Simulation summary

We ran r²SCAN on Pd2AuGa8 in C2/m and found that its V/N is 16.4 Å^3/atom.
When Ge1 S1 Se3 Zr1 in Cmc2₁ (at 300 K) is calculated with r2SCAN+rVV10, the median heat-carrier MFP is 50 nm, the median vg of heat-carrying phonons is 2.1 km s⁻¹ and the median τ of heat-carrying phonons is 22 ps.
We ran HSE06 on F4 Hg1 Na1 in C2/m and found that its size of the largest magnetic moment inside any mercury atomic sphere is 0.35 μB and its size of the largest magnetic moment inside any fluorine atomic sphere is 0.17 μB.
We ran PBEsol on full-Heusler ScPd₂Sn and found that its shear modulus μ is 38 GPa and its tensile modulus is 105 GPa.
We ran HSE06 with spin–orbit coupling on holes in Ca6 O1 Si2 in Fm3̄m and found that its absolute Seebeck coefficient S(T = 600 K) at doping level N = 1e+18 cm⁻³ is 640 uV/K, its absolute Seebeck coefficient S(T = 600 K) at doping level N = 1e+19 cm⁻³ is 545 uV/K, its absolute Seebeck coefficient S(T = 600 K) at doping level N = 1e+20 cm⁻³ is 349 uV/K and its absolute Seebeck coefficient S(T = 600 K) at doping level N = 1e+21 cm⁻³ is 164 uV/K.
When K4 Pu1 S8 U3 in R3̄m is calculated with r2SCAN+rVV10, the abs(m_spin) on U (SOC) is 2.33 μB, the abs(m_spin) on Pu (SOC) is 4.70 μB and the net spin moment with SOC is 13.49 μB per formula unit.
We ran r2SCAN+rVV10 with HSE06 band edges on the hexagonal Sr(0001)/cubic Si(111) contact (remark: this method failed a lab check: a barrier's change between two metals on one substrate) and found that its n-type SBH is 0.53 eV and its p-type SBH is 0.59 eV.
We ran r²SCAN on Cr1 Rh2 Se4 in C2/m and found that its E_f is -0.56 eV per atom.